DFT results

Task: estimate the HSE06 with spin–orbit coupling result for mobile electrons in Ag2HgGeTeSe3 (space group Cm).
Answer: S at carrier concentration 1e+18 cm⁻³ and T = 600 K -248 μV/K and S at carrier concentration 1e+19 cm⁻³ and T = 600 K -118 μV/K

Task: estimate the PET-MAD-S 1.6 (machine-learned potential) result for FrCs4HBr4 (space group I4/m).
Answer: lowest zone-center optical phonon frequency (negative if imaginary) -33.58 cm-1

Q: What does G0W0+BSE give for NaLi3B2F10 (space group C2/m) ((001) in-plane biaxial strain of -0.5%)?
A: The lowest direct exciton binding energy is 2.218 eV, the E_X (lowest bright state) is 10.48 eV and the RI at 589 nm (incl. excitons) is 1.319.

Q: What does r2SCAN+U give for Co2SiO4 (space group Pnma) (T = 300 K)?
A: The phonon frequency below which 50% of the heat is carried is 73 cm-1 and the phonon frequency below which 90% of the heat is carried is 179 cm-1.

Q: What does r2SCAN with spin–orbit coupling give for Hg3BeTe4 (space group P-43m) (remark: The undoped crystal's own electrons and holes change the coefficient by 10 μV/K or more up to 10¹⁹ per cm³ at 600 K and up to 10¹⁹ at 900 K, and the second set's often at heavier doping and lower temperature too. Those values, of which some even have their sign reversed, hang on the gap, and on giving electrons and holes the same relaxation time. r2SCAN usually makes a gap too narrow. HSE06 gives these bands a gap of 0.63 eV)?
A: The intrinsic electrical conductivity divided by the relaxation time at room temperature is 0.0055 ×10¹⁸ per Ω m s, the intrinsic electrical conductivity divided by the relaxation time at 600 K is 0.20 ×10¹⁸ per Ω m s and the intrinsic electrical conductivity divided by the relaxation time at 900 K is 0.78 ×10¹⁸ per Ω m s.

Q: What does DFT-r2SCAN give for Sr7Ru6O21 (space group R3) (remark: has imaginary modes; without LO-TO splitting)?
A: The highest optical phonon frequency at Γ is 784 cm-1.

Q: What does r2SCAN+U+rVV10 give for Hg3VS2F6 (space group C2/m)?
A: The distance to the convex hull is 0.0 meV atom⁻¹, the ρ_calc is 6.72 g/cm3 and the ΔE_f with SOC is -1.849 eV per atom.

Q: What does LMBJ give for SrCa3S4 (space group P4/mmm)?
A: The calculated minimum direct band gap is 3.496 eV.